Simulation summary

formula; space group; case; method; frequency ω at which the normalized cumulative κL reaches 50% [cm⁻¹]; frequency ω at which the normalized cumulative κL reaches 90% [cm⁻¹]
SrSiN₂; P2₁/c; T = 600 K; r2SCAN meta-GGA; 126; 663
CaTiTeO₆; P3̄1c; T = 300 K; r2SCAN meta-GGA; 70; 172